HSE06 gives the neutral As self-interstitial in Ga4N2PAs (#8) (32 atoms per supercell, pure elements as reference) (remark: doubtful: it includes the strain energy of another functional's geometry) a formation energy of 2.92 eV.